DFT results

Nb2Se3 on 4H-SiC(000-1) | r2SCAN with HSE06 band edges (remark: this method failed its lab check) | n-type Schottky barrier: 1.73 eV | p-type Schottky barrier: 1.41 eV